Simulation summary

At the r2SCAN+D3(BJ) level, a (001)-oriented monoclinic palladium selenide Pd3Se4 surface (space group C2/m, monoclinic) (11.1-Å-thick slab) shows a density of electronic states g(E) within roughly 0.2 eV on either side of the Fermi level of 0.535 states/eV per atom.
According to vdW-DF-cx, Mg2ScCu3 (space group P4/mmm) (on the lattice of Mg2ScPd3) has a density of electronic states g(E) within roughly 0.2 eV on either side of the Fermi level of 0.424 states/eV per atom.
At the DFT (LDA) level, cubic intermetallic ZrNbCr4 (space group F-43m, cubic) shows a density of electronic states g(E) within roughly 0.2 eV on either side of the Fermi level of 0.675 states/eV per atom.
At the hybrid DFT (HSE06) level, orthorhombic Al3P2Sb (space group Immm, orthorhombic) (lattice parameters set to Al3As2Sb values) shows a density of electronic states g(E) within roughly 0.2 eV on either side of the Fermi level of 0.199 states/eV per atom.